First-principles data

At the DFT-r2SCAN level, Hf3RhCo4Ir4 (P2/m) (remark: another spin order may be lower) shows a total spin moment per formula unit of 7.54 μB.
According to HSE12s, Ti2CuIn (P4/mmm) (remark: other calculations of this phase find no net moment) has a total spin moment of 2.67 μB per formula unit.
According to r2SCAN+rVV10, the mercury indium telluride Hg2In2Te (R-3m) has a net magnetic moment per f.u. of 0.00 μB.
According to PBEsol0, Cs2MoOF5 (I4mm) (remark: another spin order may be lower) has a total spin moment per formula unit of 1.00 μB.